DFT results

Q: What does DFT-r2SCAN give for an ordered Cd$_{0.75}$Zn$_{0.25}$O(110) slab (Pmn2$_1$, No. 31) (outermost layer ZnO, subsurface CdO)?
A: The outer atoms move out from slab middle (Zn) is -0.38 Å and the outer atoms move out from slab middle (O) is 0.06 Å.